According to r2SCAN+SOC, SnV5 (No. 65) has a volume of the conventional unit cell (Z = 2) of 173.3 Å³. According to HSE06 hybrid DFT, Mg2AgInSe4 (Cm) has a volume of the conventional unit cell of 436.6 Å³ and a number of formula units Z of 2.